Computed values

At the PET-MAD-S 1.6 (machine-learned potential) level, IrSiS in P21/c shows a bulk modulus of 150 GPa.